Simulation summary

The (110) surface of Co2VGa [Fm-3m] was studied in r²SCAN, where its γ_surf equals 2.47 J/m².
Within r²SCAN+rVV10, FrAlS₂ [#15] is found to have a V_zz(Fr) of 13.7 ×10²¹ V/m², an electric field gradient asymmetry η at the francium nucleus of 0.06, a V_zz(Al) of -0.76 ×10²¹ V/m², an electric field gradient asymmetry η at the aluminum nucleus of 0.25, an Al quadrupolar coupling magnitude of 2.71 MHz and a highest nuclear quadrupole resonance frequency of aluminum of 0.802 MHz.